Rh2RuO6 in P42/mnm, double counting: fixed, bands: pbesol, kelvin: 600; PBEsol+DMFT at 600 K with a fixed double counting, paramagnetic; gap in the paramagnetic DMFT spectral function: 0.0 eV; mass enhancement m*/m from DFT+DMFT: 1.44; Sommerfeld constant per formula unit calculated within DMFT: 18.6 mJ/(mol K²); largest long-lived local moment of the paramagnet along a single axis from dynamical mean-field theory: 0.62 μB; largest equal-time local moment along one axis in DMFT: 1.70 μB
Mn3SiC in Cmcm, double counting: fixed, bands: r2scan, kelvin: 600; r2SCAN+DMFT at 600 K with a fixed double counting, paramagnetic; gap in the paramagnetic DMFT spectral function: 0.0 eV; long-time μ_loc (DMFT): 1.81 μB; instantaneous on-site magnetic moment m_inst (DMFT): 2.52 μB
NiPd11Tl4H3 in Pmmm; r2SCAN+DMFT at 600 K with a fixed double counting, paramagnetic; gap in the paramagnetic DMFT spectral function: 0.0 eV; mass enhancement m*/m from DFT+DMFT: 1.27; Sommerfeld constant per formula unit calculated within DMFT: 9.3 mJ/(mol K²); largest equal-time local moment along one axis in DMFT: 0.97 μB; largest long-lived local moment of the paramagnet along a single axis from dynamical mean-field theory: 0.24 μB
LaCoAl4 in Pmma; r2SCAN+DMFT at 600 K with a fixed double counting, paramagnetic; gap in the paramagnetic DMFT spectral function: 0.0 eV; mass enhancement m*/m from DFT+DMFT: 1.07; largest equal-time local moment along one axis in DMFT: 1.29 μB; largest long-lived local moment of the paramagnet along a single axis from dynamical mean-field theory: 0.05 μB